DFT results

## Ga₂Fe₂O₅ (space group #164)
r²SCAN+rVV10 results
ρ_calc: 5.632 g/cc
average nearest-neighbor distance ⟨d_NN⟩: 1.932 angstrom
cell parameter a: 3.117 angstrom
lattice parameter c: 11.60 angstrom
average first-shell bond length around the O site: 2.023 angstrom

## SnAu₂BaSb (space group #119)
r²SCAN+rVV10 results
energy width ΔE of the hyperbolic window: 0.00 eV
absorptive part ε_2 of the interband dielectric function averaged from 800 to 2500 nm: 42

## AuIrHf₄ (space group #123)
r2SCAN results
mean Bader basin volume V_Bader of Hf: 17.2 Å³
mean Bader basin volume V_Bader of Ir: 23.9 Å³
mean Bader basin volume V_Bader of Au: 24.6 Å³

## SrCu2O2 (space group I41/amd), -1.5% biaxial strain in the (100) plane
r2SCAN results
direction-averaged hole mass m_h (harmonic mean): 0.765 m₀
energy difference ΔE with respect to the unstrained lattice: 4.145 meV/atom
half-trace of the in-plane stress tensor (compression negative): -2.901 GPa

## Sr₂PO₃N (space group #62), N-on-O antisite (NO), on the 8d position, fractional coordinates 0.23, 0.53, 0.33
r²SCAN with HSE06 band edges results
ZPL of the conduction-band-to-defect transition (initial charge state 0): 3.75 eV
reorganization energy for electron capture by the q = 0 defect: 1.29 eV
average phonon energy ⟨ħω⟩ for electron trapping at a defect of charge 0: 63 meV
HR factor S, lower limit (e⁻ capture, charge state 0): 20.7
E_em (radiative e⁻ capture, initial charge 0): 2.46 eV

## GaIn₂BiS₆ (space group #11), S vacancy (VS), 2e site (0.01, 0.25, 0.78)
HSE06 results
remark: further charges may be stable
E(2+/0) - E_VBM: 1.50 eV
E_CBM - E(2+/0): 1.22 eV
E(0/2−) - E_VBM: 2.08 eV
E_CBM - E(0/2−): 0.63 eV

## La0.75Mg0.25CoGe (space group P4/nmm), random alloy
r2SCAN results
mean absolute spin magnetic moment within Co atomic spheres: 1.29 Bohr magnetons

## YAg2SnSe4 (space group P2/m)
r2SCAN results
real dielectric function ε_1(633 nm): 5.8
imaginary part of the relative permittivity at 633 nm: 8.2

## iron(II) diphosphate (Fe₂P₂O₇) (space group #14)
r²SCAN+U and HSE06 results
static relative permittivity: 9.5

## GaAg₂BO₄ (space group #7)
r2SCAN results
ρ_calc: 6.61 g/cc
energy relative to competing phases: 84 meV/atom
atomization energy per atom: 4.74 eV/atom

## CuPd₂Sr₃ (space group #62)
r2SCAN results
average volume per atom: 27.8 Å³ per atom

## MgPt2P (space group Pnma)
r2SCAN results
V_zz(Mg): 1.47 ×10²¹ V/m²
η of the EFG at Mg: 0.08
absolute value of the nuclear quadrupole coupling constant of magnesium: 7.09 MHz
position of the highest-frequency peak in the magnesium NQR spectrum: 2.12 MHz
V_zz(P): 3.37 ×10²¹ V/m²
η of the EFG at P: 0.90

## lithium manganese hydroxysulfate (LiMn(SO₄)(OH)) (space group #14)
r²SCAN+U results
Neel temperature: 30 K
mean-field transition temperature T_MF: 72 K
Curie-Weiss temperature θ_CW: -68 K
spin wave (SW) bandwidth W_SW: 7.7 meV
maximum magnon velocity v_max: 2.8 km/s

## ZnMg₃O₄ (space group #8)
r2SCAN results
average linear coefficient of thermal expansion (CTE) at 100 K: -0.1 ppm/°C
average linear coefficient of thermal expansion (CTE) at 200 K: 2.7 ppm/°C
average linear coefficient of thermal expansion (CTE) at 300 K: 4.7 ppm/°C
average linear coefficient of thermal expansion (CTE) at 400 K: 5.8 ppm/°C
average linear coefficient of thermal expansion (CTE) at 500 K: 6.5 ppm/°C
average linear coefficient of thermal expansion (CTE) at 700 K: 7.1 ppm/°C

## Pm-3m BaMoO₃ (100) on a Pnma SrNbO₃ (010) substrate
r²SCAN+rVV10 results
work of separation: 3.26 J/m^2
shortest distance across the interface: 2.02 angstrom
contact potential difference Φ(film) − Φ(substrate): 0.816 eV

## GaMnMgO₄ (space group #91)
r²SCAN+U results
bulk modulus B_0: 179 GPa

## LiTl2Pu3O12 (space group R-3m)
r2SCAN results
magnetic moment per atom: 0.06 μB per atom

## Al₃CuRh₂Zr₃ (space group #189)
r2SCAN results
V_zz(Cu): 3.69 ×10²¹ V/m²
η of the EFG at Cu: 0.00
absolute value of the nuclear quadrupole coupling constant of copper: 19.6 MHz
position of the highest-frequency peak in the copper NQR spectrum: 9.82 MHz
V_zz(Al): 1.53 ×10²¹ V/m²
η of the EFG at Al: 0.94

## HgPbBr₂ (space group #166)
r²SCAN+rVV10 results
average net Bader charge per Pb atom: 1.17 e
average net Bader charge per Hg atom: 0.01 e
average net Bader charge per Br atom: -0.59 e

## InAlS₂ (space group #160)
PBEsol results
G_H: 36.76 GPa
VRH Young's modulus: 92.23 GPa
elastic constant C11: 117.8 GPa
elastic constant C12: 38.86 GPa
elastic constant C13: 31.34 GPa
elastic constant C33: 124.9 GPa

## Ag₂NiLa₈ (space group #12)
r2SCAN results
real dielectric function ε_1(633 nm): -11
imaginary part of the relative permittivity at 633 nm: 23

## CrTe5 (space group P2/m)
r2SCAN results
barrier height for layer gliding: 2.38 meV/Å^2
energy barrier for interlayer sliding at the more resistant gap if two exist: 4.13 meV/Å^2

## RuFe₄Si₅ (space group #166)
PBEsol results
magnetic moment per atom: 0.00 μB per atom

## Mg₂SrGe₂ (space group #139)
r2SCAN results
average volume per atom: 23.3 Å³ per atom

## CuCdSi3As5 (space group Fdd2)
r²SCAN+rVV10 results
ρ_calc: 4.87 g/cc
energy relative to competing phases: 24 meV/atom
atomization energy per atom: 3.63 eV/atom

## amorphous silicon-carbon (60 at.% Si and 40 at.% C, 2.468 g/cm3)
r²SCAN+rVV10 results
remark: a learned potential made the glass
k_min(300 K) in the Cahill-Pohl model: 1.4 W/(m·K)
Cahill–Pohl κ_min in the high-temperature limit: 1.9 W/(m·K)
longitudinal acoustic velocity: 8.72 km/s
S-wave velocity: 5.56 km/s

## BiNi₂Ho₅ (space group #140)
r2SCAN results
Ho 5d electron count per atom (filled states): 2.1
DOS-weighted average of E − E_F over occupied Ho 5d states: -1.80 eV
Ni 3d electron count per atom (filled states): 8.8
DOS-weighted average of E − E_F over occupied Ni 3d states: -2.00 eV
Bi 6s electron count per atom (filled states): 1.6
DOS-weighted average of E − E_F over occupied Bi 6s states: -11.49 eV

## MoGaMgO₄ (space group #74)
r²SCAN+U results
electron effective mass m*: 0.47 m₀

## Bi₃RhSr (space group #31)
r²SCAN+rVV10 results
maximum ρλ over the transport axes: 29.1 ×10⁻¹⁶ Ω m²

## InZn₃CuS₅ (space group #1)
r2SCAN results
first-order pressure coefficient of the electronic gap: 57.8 meV/GPa
calculated dE_g/d ln V: -4.38 eV
calculated derivative of the smallest direct gap with respect to ln V: -4.38 eV
bulk modulus B: 75.8 GPa

## VAlGa₂O₆ (space group #15), at T = 600 K
r²SCAN+U results
a-axis lattice thermal conductivity: 8.7 W/(m·K)
phonon thermal conductivity along b: 9.8 W/(m·K)
c-axis lattice thermal conductivity: 12 W/(m·K)

## Zn₅Sc₃ (space group #139)
r2SCAN results
Sc–Zn nearest-neighbor distance: 2.74 angstrom
shortest Zn–Zn bond length: 2.74 angstrom